- Ba3Al2P4 in C2/c, holes: HSE06 + spin-orbit coupling maximum S²σ/τ at 300 K 7.0 ×10¹⁰ W/(m K² s), maximum S²σ/τ at 600 K 18 ×10¹⁰ W/(m K² s), maximum S²σ/τ at 900 K 27 ×10¹⁰ W/(m K² s)
- orthorhombic In<sub>3</sub>VO<sub>7</sub> in Cmcm, free carriers (electrons): HSE06 + spin-orbit coupling maximum S²σ/τ at 300 K 12 ×10¹⁰ W/(m K² s), maximum S²σ/τ at 600 K 28 ×10¹⁰ W/(m K² s), maximum S²σ/τ at 900 K 46 ×10¹⁰ W/(m K² s)
- 6R-calcium disilicide in R-3m, free carriers (electrons): HSE06 + spin-orbit coupling maximum S²σ/τ at 300 K 1.6 ×10¹⁰ W/(m K² s), maximum S²σ/τ at 600 K 6.0 ×10¹⁰ W/(m K² s)
- orthorhombic calcium peroxide in Pna2<sub>1</sub>, free carriers (electrons): r2SCAN + spin-orbit coupling maximum S²σ/τ at 300 K 32 ×10¹⁰ W/(m K² s), maximum S²σ/τ at 600 K 47 ×10¹⁰ W/(m K² s), maximum S²σ/τ at 900 K 51 ×10¹⁰ W/(m K² s)
- monoclinic CdAl<sub>4</sub>O<sub>7</sub> in C2/c, holes: HSE06 + spin-orbit coupling maximum S²σ/τ at 300 K 14 ×10¹⁰ W/(m K² s), maximum S²σ/τ at 600 K 18 ×10¹⁰ W/(m K² s), maximum S²σ/τ at 900 K 20 ×10¹⁰ W/(m K² s)
- tetragonal ordered Hg<sub>0.5</sub>Cd<sub>0.5</sub>Te in P-4m2, free carriers (electrons): r2SCAN + spin-orbit coupling (remark: The undoped crystal's own electrons and holes change the coefficient by 10 μV/K or more up to 10¹⁸ per cm³ at 600 K and up to 10¹⁹ at 900 K, and the second set's often at heavier doping and lower temperature too. Those values hang on the gap, and on giving electrons and holes the same relaxation time. r2SCAN usually makes a gap too narrow. HSE06 gives these bands a gap of 0.45 eV) peak relaxation-time-normalized power factor at 300 K with S at least 100 μV K⁻¹ in absolute value 0.43 ×10¹⁰ W/(m K² s), peak relaxation-time-normalized power factor at 600 K with S at least 100 μV K⁻¹ in absolute value 1.5 ×10¹⁰ W/(m K² s), peak relaxation-time-normalized power factor at 900 K with S at least 100 μV K⁻¹ in absolute value 3.5 ×10¹⁰ W/(m K² s)
- monoclinic Sr<sub>3</sub>Al<sub>2</sub>As<sub>4</sub> in C2/c, free carriers (electrons): HSE06 + spin-orbit coupling maximum S²σ/τ at 300 K 14 ×10¹⁰ W/(m K² s), maximum S²σ/τ at 600 K 31 ×10¹⁰ W/(m K² s), maximum S²σ/τ at 900 K 43 ×10¹⁰ W/(m K² s)
- cubic ordered Mg<sub>0.25</sub>Cd<sub>0.75</sub>O in P-43m, free carriers (electrons): HSE06 + spin-orbit coupling maximum S²σ/τ at 300 K 2.0 ×10¹⁰ W/(m K² s), maximum S²σ/τ at 600 K 5.5 ×10¹⁰ W/(m K² s), maximum S²σ/τ at 900 K 10 ×10¹⁰ W/(m K² s)